First-principles data

formula & symmetry & theory & C$_{v}$(50 K) [J/(mol K)] & C$_{v}$(100 K) [J/(mol K)] & C$_{v}$(200 K) [J/(mol K)] & C$_{v}$(298 K) [J/(mol K)] & C$_{v}$(600 K) [J/(mol K)] & C$_{v}$(1000 K) [J/(mol K)] \\
\hline
AmAsO4 & I41/a & r2SCAN & 21.0 & 50.4 & 90.0 & 111.6 & 136.8 & 144.6 \\